Calculated properties

IrRh2CoAl4 (R-3m) by PBEsol+DMFT => Sommerfeld constant 9.888 mJ/(mol K²)
Heusler ScNi2In by PBEsol+DMFT => Sommerfeld constant 7.172 mJ/(mol K²)
Ti2PSe2 (R-3m), sheet, 1 layer by PBEsol+DMFT => Sommerfeld constant 5.260 mJ/(mol K²)
BaRh3Sn2 (P6/mmm), -2% equibiaxial strain in (11-20) by PBEsol+DMFT => Sommerfeld constant 6.096 mJ/(mol K²)
TiReSTe3 (P3m1) by PBEsol+DMFT => Sommerfeld constant 10.458 mJ/(mol K²)
TiIrCuAl5 (P3m1), +1% equibiaxial strain in (0001) by PBEsol+DMFT => Sommerfeld constant 8.392 mJ/(mol K²)
Co2Ni2InSb (P-6m2), (11-20) facet, 4.2-Å-thick slab by PBEsol+DMFT (remark: not the ground state) => Sommerfeld constant 77.46 mJ/(mol K²)
ScPd2Co (P4/mmm) by PBEsol+DMFT => Sommerfeld constant 52.68 mJ/(mol K²)
Ni4Zn3Al (I4/mmm), at the lattice parameters of Pt4Zn3Al by PBEsol+DMFT => Sommerfeld constant 10.704 mJ/(mol K²)
Nb3Mn2Fe (P4/mmm) by PBEsol+DMFT => Sommerfeld constant 17.862 mJ/(mol K²)
V2CrS4Se2 (P3m1) by PBEsol+DMFT => Sommerfeld constant 25.830 mJ/(mol K²)
NbFe3Ga2 (P-3m1) by PBEsol+DMFT => Sommerfeld constant 26.058 mJ/(mol K²)
Zr2Ru3PdSi3 (Amm2) by PBEsol+DMFT => Sommerfeld constant 17.613 mJ/(mol K²)
Pt4Ni5 (I4/mmm), +1.6% equibiaxial strain in (001) by PBEsol+DMFT => Sommerfeld constant 81.477 mJ/(mol K²)
Mg5Co (P4/mmm) by PBEsol+DMFT => Sommerfeld constant 8.472 mJ/(mol K²)
ScZrRhCu (F-43m), +0.75% equibiaxial strain in (001) by PBEsol+DMFT => Sommerfeld constant 6.932 mJ/(mol K²)
LaFeGe3 (I4mm), -1.5% biaxial strain in the (001) plane by PBEsol+DMFT => Sommerfeld constant 6.410 mJ/(mol K²)
Sc3Ru2PdIn3 (P-62m), (10-10) surface, 19.8 Å film by PBEsol+DMFT => Sommerfeld constant 16.056 mJ/(mol K²)
Li2NiBr5 (Cm) by PBEsol+DMFT => Sommerfeld constant 7.888 mJ/(mol K²)
TiAu2Cu (P4mm) by PBEsol+DMFT => Sommerfeld constant 19.568 mJ/(mol K²)
Nb3W5 (Im-3m), -3.6% equibiaxial strain in (001) by PBEsol+DMFT => Sommerfeld constant 8.384 mJ/(mol K²)
ZrTiSb2O (C2/m) by PBEsol+DMFT => Sommerfeld constant 7.545 mJ/(mol K²)
LuCoBN (P4/nmm) by PBEsol+DMFT => Sommerfeld constant 2.960 mJ/(mol K²)
V12Ge3As (Fm-3) by PBEsol+DMFT => Sommerfeld constant 79.38 mJ/(mol K²)
ScNiAlN (P4/nmm), (101) facet, 9.4-Å-thick slab by PBEsol+DMFT => Sommerfeld constant 5.684 mJ/(mol K²)
NdRhSi3 (I4mm), (100) facet, 4.2-Å-thick slab by PBEsol+DMFT => Sommerfeld constant 11.960 mJ/(mol K²)
TaTi2W3 (P4/mmm) by PBEsol+DMFT => Sommerfeld constant 21.198 mJ/(mol K²)
Ni6SnSb (P-6m2), m/n superlattice, m = 1, n = 1 by PBEsol+DMFT => Sommerfeld constant 16.808 mJ/(mol K²)
Mn3O (P6_322), at the lattice parameters of Mn3N by PBEsol+DMFT => Sommerfeld constant 72.96 mJ/(mol K²)
CoNiCu (P3m1) by PBEsol+DMFT => Sommerfeld constant 51.33 mJ/(mol K²)
D019 Fe3Ga by PBEsol+DMFT => Sommerfeld constant 82.00 mJ/(mol K²)
infinite-layer CaCuO2 by PBEsol+DMFT => Sommerfeld constant 3.716 mJ/(mol K²)